Simulation summary

Compound  Space group  System  Functional  Remark  Result
ZnNi₂IrO₆  R3, No. 146  evaluated at temperature T = 600 K  r2SCAN+U  -  lattice thermal conductivity within one 100 nm grain (a) 2.6 W/(m K); lattice thermal conductivity within one 100 nm grain (b) 2.6 W/(m K); lattice thermal conductivity within one 100 nm grain (c) 2.5 W/(m K)
AuI7  P-1  -  r2SCAN + spin-orbit coupling  -  valence spin splitting 0.00 meV; valence spin splitting coefficient α 0.00 eV Å; conduction spin splitting 0.00 meV; conduction spin splitting coefficient α 0.00 eV Å
Pb₀.₁₂₅Cd₀.₈₇₅S  P6₃mc, No. 186  chemically disordered alloy  r2SCAN+rVV10  The cell didn't keep the structure that is given, since its atoms moved up to 1.0 Å from their sites, so its values are those of a distorted form  mean lengths of the given structures bonds (Cd–S) 2.54 Å; mean lengths of the given structures bonds (Pb–S) 2.82 Å
ScAlV₂O₆  P1, No. 1  -  r2SCAN+U  -  elastic constant (C45) -11.8 GPa; elastic constant (C46) -6.8 GPa; elastic constant (C56) 7.6 GPa
Li₇TaO₆  R3, No. 146  strained +4.5% in shear between [112̄0] and [11̄00]  PET-MAD-S 1.6+D3(BJ) (machine-learned potential)  -  energy relative to the unstrained cell 3.245 meV/atom; shear stress 2.556 GPa
Gd₂FeCo₂  Immm, No. 71  -  r²SCAN  -  field gradient Vzz (Co) 4.48 ×10²¹ V/m²; field gradient's asymmetry (Co) 0.07; quadrupole coupling size (Co) 45.5 MHz; highest NQR line (Co) 9.75 MHz
Y₂Mg₃Rh₂  C2/m, No. 12  -  r²SCAN  -  interband ε2 (0.5 eV) 82; interband ε2 (0.75 eV) 51; interband ε2 (1 eV) 29; interband ε2 (1.25 eV) 22; interband ε2 (1.5 eV) 19; interband ε2 (2 eV) 15
ordered Ga₀.₅Al₀.₅P₀.₅As₀.₅  Pmm2, No. 25  biaxial ε_∥ = -3%, (001) plane  evGW@r2SCAN  -  calculated band gap 1.7 eV
cubic ruthenium aluminide (110)/enargite-type copper selenophosphate (010)  -  -  r2SCAN+rVV10  -  shortest distance across 2.27 Å; interface dipole 0.07 eV
EuIrSi₃  I4mm, No. 107  -  r²SCAN  -  elastic constant (C11) 200 GPa; elastic constant (C12) 66.1 GPa; elastic constant (C13) 84.9 GPa; elastic constant (C33) 232 GPa; elastic constant (C44) 68.2 GPa; elastic constant (C66) 59.2 GPa
Ta₂Co₃Ni₃  Pmmm, No. 47  -  r²SCAN  -  magnetisation 0.095 T; spin polarisation at Fermi level -92 %
CaMgSi₂O₆ (010)  C2/c, No. 15  Mg termination above 2 O, from the bulk band edges  HSE  -  surface electron affinity 2.1 eV
Hf₄N  Pm3̄m, No. 221  -  r²SCAN  -  unscreened plasma energy of free electrons 4.14 eV; lowest plasmon 12.63 eV; plasmonic quality −ε1/ε2 at 633 nm 0.03; sunlight absorbed by an opaque piece 46 %; daylight through a 10 nm film 29 %; mean interband ε2 from 800 to 2500 nm 27
Na₂CeSnI₈  P2/m, No. 10  -  r2SCAN+rVV10  -  field gradient Vzz (Na) 0.58 ×10²¹ V/m²; field gradient's asymmetry (Na) 0.08; quadrupole coupling size (Na) 1.46 MHz; highest NQR line (Na) 0.730 MHz; field gradient Vzz (Sn) -6.90 ×10²¹ V/m²; field gradient's asymmetry (Sn) 0.04
CoRhGa₂  Fm3̄m, No. 225  -  r2SCAN + spin-orbit coupling  -  orbital moments (spins along c, Co) 0.031 μB
VNi2Ag  P4/mmm  -  PET-OMat-S (machine-learned potential)  -  elastic constant C44 72.70 GPa; Poisson's ratio (Hill average) 0.356; longitudinal speed of sound in a polycrystal 4.903 km/s; transverse speed of sound in a polycrystal 2.318 km/s; elastic Debye temperature 329.5 K